compound  symmetry  method  result
Li2ScInCl6  R-3  r2SCAN+rVV10  average net Bader charge per Li atom 0.91 e; average net Bader charge per Sc atom 2.02 e; average net Bader charge per In atom 0.85 e; average net Bader charge per Cl atom -0.78 e
rhombohedral Tl3Bi3TiS8  R-3m, no. 166  r2SCAN+rVV10  Tl 6s orbital occupancy per atom 1.9; centroid of the occupied Tl 6s PDOS (E_VBM = 0) -4.35 eV; Tl 6p orbital occupancy per atom 0.9; Bi 6s orbital occupancy per atom 1.9; centroid of the occupied Bi 6s PDOS (E_VBM = 0) -10.06 eV; Bi 6p orbital occupancy per atom 2.2
La2Au4Ga3Si  P-4m2  DFT (r2SCAN)  DOS at the Fermi level (SOC included) 0.43 per eV per atom
HfFeRuSi  F-43m  DFT (r2SCAN)  highest polar longitudinal optical phonon frequency 338 cm^-1